Calculated properties

1. Zr6C2N [P42/mnm]: GGA-PBEsol conventional cell volume (Z = 2) 294.1 Å³, volume per atom 16.34 Å³
2. wurtzite InSb [P63mc]: r2SCAN+rVV10 conventional cell volume (Z = 2) 138.6 Å³
3. Zr6RhSn [Pm-3]: DFT-LDA conventional cell volume (8 atoms) 158.7 Å³, volume per atom 19.84 Å³
4. Ti6Ru2CoNiCu2 [I4mm]: r2SCAN meta-GGA conventional cell volume 334.6 Å³, number of formula units Z 2
5. BiNO4 [I41/amd]: GGA-PBE conventional cell volume (Z = 4) 300.9 Å³
6. RuV2O5 [P2/c]: r2SCAN+U conventional cell volume (Z = 4) 333.1 Å³, volume per atom 10.41 Å³
7. HgMg4Te5 [I-4]: r2SCAN meta-GGA conventional cell volume 681.0 Å³, number of formula units Z 2
8. AlSc2CSn [P4/mmm]: r2SCAN meta-GGA conventional cell volume (Z = 1) 85.59 Å³, volume per atom 17.12 Å³
9. CrTe [Fm-3m]: r2SCAN meta-GGA conventional cell volume 188.4 Å³, number of formula units Z 4
10. HfZrNi2Si4 [Pm]: DFT-LDA conventional cell volume 109.4 Å³, number of formula units Z 1, volume per atom 13.67 Å³
11. Ca2HgP2 [Pmmn]: HSE06 hybrid DFT conventional cell volume 237.2 Å³, number of atoms in the cell 10
12. HfZr5N6 [C2/m]: PET-MAD-S 1.6 (machine-learned potential) conventional cell volume (24 atoms) 289.9 Å³